First-principles data

| Crystal | Symmetry | Functional | Result |
|---|---|---|---|
| hcp Hf | P6_3/mmc | r2SCAN | unit cell volume 44.47 Å³; number of atoms in the cell 2 |
| Mn3FeBC3 | Pm | PBEsol | volume of the unit cell 65.35 Å³; number of formula units Z 1; volume per atom 8.169 Å³ |
| C5H4N2O3Te2 | P-1 | HSE06+D3(BJ) | cell volume (32 atoms) 430.0 Å³ |
| PbSi7 | R3m | GFN1-xTB (tight binding) | conventional cell volume (hexagonal axes, 24 atoms) 579.1 Å³; volume per atom 24.13 Å³ |
| Nb4P2O | P-6m2 | r2SCAN | unit cell volume (Z = 1) 110.1 Å³ |
| wurtzite CdSe | P63mc | CHGNet 0.3.0 (machine-learned potential) | unit cell volume 119.8 Å³; number of atoms in the cell 4 |
| BaFe4O7 | P312 | r²SCAN+U | conventional cell volume 159.8 Å³; number of atoms in the cell 12 |
| ZrBe2 | Fd-3m | r2SCAN | volume of the unit cell (24 atoms) 319.7 Å³ |
| Tl2PbMo2O8 | R-3m | r2SCAN | volume of the unit cell (hexagonal axes) 684.5 Å³; number of atoms in the cell 39 |
| alpha-GeTe | R3m | HSEsol | unit cell volume (hexagonal axes) 159.1 Å³; number of atoms in the cell 6 |
| TlGe2I5 | I4/mcm | r2SCAN | volume of the conventional unit cell 1211 Å³; number of atoms in the cell 32 |
| LiAlSiTe4 | I-4 | r²SCAN+rVV10 | unit cell volume (14 atoms) 427.1 Å³ |